DFT results

Calculations on the (102) surface of ScSnO (P4/nmm) with r2SCAN (remark: on (102), next to Sc and Sn) yield an EFS(H2 dissociation, adjacent fragments, r²SCAN) of 0.27 eV. With r2SCAN, we obtain for the (0001) surface of In1 Se6 Ta2 W1 (No. 174) (remark: on (0001), next to In) an EFS(H2 dissociation, adjacent fragments, r²SCAN) of 0.96 eV.